Calculated properties

PrGdZn2As2O2 (P4mm) / r2SCAN meta-GGA / M_tot (excl. Pr 4f) 0.00 μB per formula unit